Within Stillinger-Weber (force field), CdHgSeTe (P3m1, #156) is found to have a cell volume of 123.6 Å³, a number of formula units Z of 1 and a volume per atom of 30.89 Å³.
F6Na3Zn (R3, #146) was studied in DFT (r2SCAN), where its cell volume (hexagonal axes, 30 atoms) equals 381.0 Å³.
Ba (I4/mmm, #139) was studied in RPBE, where its cell volume (2 atoms) equals 117.2 Å³.
Within DFT-PBEsol, NaAgS (P4/nmm) is found to have a cell volume of 115.1 Å³ and a number of atoms in the cell of 6.
Ba2NiO6Sc2 (I4mm, #107) was studied in PBE+U, where its cell volume equals 346.5 Å³ and its number of formula units Z equals 2.
Within DFT (r2SCAN), Cu3Li5NaSn3 (P3m1, #156) is found to have a cell volume of 394.6 Å³, a number of formula units Z of 2 and a volume per atom of 16.44 Å³.
Within vdW-DF2, NbTaC (P21/m) is found to have a cell volume of 88.67 Å³ and a number of atoms in the cell of 6.
Within MACE-MPA-0 (machine-learned potential), NiPtS2 (P-3m1, #164) is found to have a cell volume (4 atoms) of 60.26 Å³.
Within DFT-PBEsol, NbTe (Fm-3m, #225) is found to have a cell volume (Z = 4) of 178.9 Å³.
Within r²SCAN+rVV10, CsGe3Pt4 (P4/mmm, #123) is found to have a cell volume (8 atoms) of 171.4 Å³.
HfO8Zr3 (C222, #21) was studied in PET-OMat-S (machine-learned potential), where its cell volume equals 347.5 Å³ and its number of formula units Z equals 2.
Ca4CuO6Zn (C2/m, #12) was studied in DFT-PBEsol, where its cell volume equals 298.4 Å³ and its number of atoms in the cell equals 24.